Simulation summary

Within GGA-PBEsol, CdMg3S4 [P3m1] is found to have a cell volume of 184.8 Å³ and a number of formula units Z of 1.
Within r2SCAN+D3(BJ), Ir3Ta [R-3m] is found to have a cell volume (hexagonal axes, Z = 9) of 527.7 Å³ and a volume per atom of 14.66 Å³.